Computed values

La2PdInO6 (lanthanum palladium indium oxide) (P2_1/c, #14) by DFT (r2SCAN) => elastic tensor component C44 66.5 GPa, elastic tensor component C55 52.0 GPa, elastic tensor component C66 50.9 GPa, elastic tensor component C15 5.6 GPa, elastic tensor component C25 -2.1 GPa, elastic tensor component C35 9.8 GPa
Cs1 F3 O2 W1 (Imma, #74) by DFT (r2SCAN) => elastic tensor component C11 58.1 GPa, elastic tensor component C12 14.2 GPa, elastic tensor component C13 17.7 GPa, elastic tensor component C22 40.0 GPa, elastic tensor component C23 9.4 GPa, elastic tensor component C33 34.4 GPa
TaVSe4 (tantalum vanadium selenide) (C2/m, #12) by r²SCAN+rVV10 => elastic tensor component C11 42.9 GPa, elastic tensor component C12 18.6 GPa, elastic tensor component C13 23.5 GPa, elastic tensor component C22 128 GPa, elastic tensor component C23 14.0 GPa, elastic tensor component C33 96.8 GPa
C6H20FeN14O8 (P-1, #2) by r²SCAN+rVV10 => elastic tensor component C11 23.8 GPa, elastic tensor component C12 9.4 GPa, elastic tensor component C13 13.7 GPa, elastic tensor component C22 35.2 GPa, elastic tensor component C23 24.2 GPa, elastic tensor component C33 112 GPa